Calculated properties

| crystal | symmetry | system | theory | result |
|---|---|---|---|---|
| Heusler AlTiCo2 | - | double counting: fixed, kelvin: 600 | PBEsol+DMFT at 600 K with a fixed double counting, paramagnetic | Eg (DMFT, paramagnetic) 0.0 eV; DMFT mass renormalization 1.7; γ_DMFT per f.u. 19.6 mJ/(mol K²); maximum persistent local magnetic moment along one axis in the paramagnetic state (DMFT) 0.4 μ_B; maximum root-mean-square z component of the instantaneous local moment in DMFT 1.58 μ_B |
| NiPd2Zn | P4/mmm | double counting: fixed, kelvin: 300 | PBEsol+DMFT at 300 K with a fixed double counting, paramagnetic | Eg (DMFT, paramagnetic) 0.0 eV; maximum persistent local magnetic moment along one axis in the paramagnetic state (DMFT) 0.6 μ_B; maximum root-mean-square z component of the instantaneous local moment in DMFT 1.06 μ_B |
| FeFrF3 | C2/c, no. 15 | double counting: following, kelvin: 600 | PBEsol+DMFT at 600 K, paramagnetic | Eg (DMFT, paramagnetic) 4.3 eV; maximum persistent local magnetic moment along one axis in the paramagnetic state (DMFT) 3.9 μ_B; maximum root-mean-square z component of the instantaneous local moment in DMFT 3.93 μ_B |
| Sr3MgCoO6 | R-3c | u: 6.0, double counting: following, kelvin: 600 | PBEsol+DMFT at 600 K with U = 6 eV, paramagnetic | Eg (DMFT, paramagnetic) 0.6 eV; maximum persistent local magnetic moment along one axis in the paramagnetic state (DMFT) 1.0 μ_B; maximum root-mean-square z component of the instantaneous local moment in DMFT 1.55 μ_B |
| CrTl3Te3 | P63/m, no. 176 | double counting: following, kelvin: 600 | PBEsol+DMFT at 600 K, paramagnetic | Eg (DMFT, paramagnetic) 0.3 eV; maximum persistent local magnetic moment along one axis in the paramagnetic state (DMFT) 3.4 μ_B; maximum root-mean-square z component of the instantaneous local moment in DMFT 3.62 μ_B |
| ZrFe4N5 | I-4, no. 82 | double counting: following, kelvin: 600 | PBEsol+DMFT at 600 K, paramagnetic | Eg (DMFT, paramagnetic) 0.0 eV; maximum persistent local magnetic moment along one axis in the paramagnetic state (DMFT) 4.0 μ_B; maximum root-mean-square z component of the instantaneous local moment in DMFT 4.06 μ_B |
| LaMnNi4 | F-43m | double counting: fixed, kelvin: 600 | PBEsol+DMFT at 600 K with a fixed double counting, paramagnetic | Eg (DMFT, paramagnetic) 0.0 eV; maximum persistent local magnetic moment along one axis in the paramagnetic state (DMFT) 3.9 μ_B; maximum root-mean-square z component of the instantaneous local moment in DMFT 4.03 μ_B |
| NbNiN2 | C2/m, no. 12 | double counting: fixed, kelvin: 600 | PBEsol+DMFT at 600 K with a fixed double counting, paramagnetic | Eg (DMFT, paramagnetic) 0.0 eV; DMFT mass renormalization 4.1; γ_DMFT per f.u. 79.6 mJ/(mol K²); maximum persistent local magnetic moment along one axis in the paramagnetic state (DMFT) 0.8 μ_B; maximum root-mean-square z component of the instantaneous local moment in DMFT 1.51 μ_B |